formula  space group  method  wavelength (dip in reflectance) [nm]  reflectance (dip in reflectance) [%]
Rh6 Sc5 Ti1  Cmmm, No. 65  r²SCAN  430  34